Calculated properties

| compound | symmetry | system | functional | nitrogen adatom adsorption energy Ead predicted by an ML potential on its own relaxed structure [eV] |
|---|---|---|---|---|
| Y2Pd2In | P4/mbm | (201) surface | PET-MAD, on a structure that it relaxed and DFT didn't | -0.72 |